Calculated properties

| compound | theory | remark | ΦBn [eV] | ΦBp [eV] |
|---|---|---|---|---|
| W2C(010) (Pbcn) on BaCO3(100) (Pnma) | r2SCAN+rVV10 with HSE06 band edges | this method failed a lab check: a barrier's change between two metals on one substrate | 2.50 | 3.76 |